Tl$_{2}$PtTe$_{3}$O$_{12}$ (space group R-3m) by DFT (r2SCAN) → formation energy per atom -1.0 eV/atom
cubic TiS2 (space group Fd-3m), electrons by r2SCAN + SOC (remark: The undoped crystal's own electrons and holes change the coefficient by 10 μV/K or more up to 10¹⁹ per cm³ at 300 K, up to 10²⁰ at 600 K and up to 10²⁰ at 900 K, and the second set's often at heavier doping and lower temperature too. Those values, of which some even have their sign reversed, hang on the gap, and on giving electrons and holes the same relaxation time. r2SCAN usually makes a gap too narrow. HSE06 gives these bands a gap of 0.23 eV) → Seebeck coefficient at 900 K and a carrier concentration of 1e+18 cm⁻³ 11 μV K⁻¹, Seebeck coefficient at 900 K and a carrier concentration of 1e+19 cm⁻³ 5 μV K⁻¹, Seebeck coefficient at 900 K and a carrier concentration of 1e+20 cm⁻³ -50 μV K⁻¹, Seebeck coefficient at 900 K and a carrier concentration of 1e+21 cm⁻³ -98 μV K⁻¹